Formula, Space group, Functional, Result
Ti3Co2Al, P4/mmm, DFT (r2SCAN), unit cell volume 85.62 Å³; number of formula units Z 1
MoHf2C3, P63mc, DFT (PBEsol), unit cell volume 171.5 Å³; number of atoms in the cell 12